{"formula": "ordered Hg0.5Zn0.5S (102) surface", "sg": "I-42d", "xc": "r²SCAN", "VBM depth below vacuum [eV]": 6.05}